Bi4O5Se (P2/c), compare: mixture
functional: LDA against the same mixture
E(compound) − E(competing-phase mixture) in DFT-LDA: 30 meV per atom

Li$_4$Fe$_2$Ti$_2$O$_9$ (Cmmm), compare: mixture
functional: LDA against the same mixture
E(compound) − E(competing-phase mixture) in DFT-LDA: 81 meV per atom

TiNiB (Cmcm), compare: mixture
functional: LDA against the same mixture
E(compound) − E(competing-phase mixture) in DFT-LDA: 79 meV per atom

K4Cu2Te5 (Imm2), compare: mixture
functional: LDA against the same mixture
E(compound) − E(competing-phase mixture) in DFT-LDA: 15 meV per atom

BaCaPt (Pnma), compare: mixture
functional: LDA against the same mixture
E(compound) − E(competing-phase mixture) in DFT-LDA: 0.0 meV per atom

ordered Rb$_{0.5}$K$_{0.5}$Sn$_2$ (F$\bar{4}$3m), compare: mixture
functional: LDA against the same mixture
E(compound) − E(competing-phase mixture) in DFT-LDA: 7 meV per atom

CaCu5-type ThIr$_5$, compare: mixture
functional: LDA against the same mixture
E(compound) − E(competing-phase mixture) in DFT-LDA: 50 meV per atom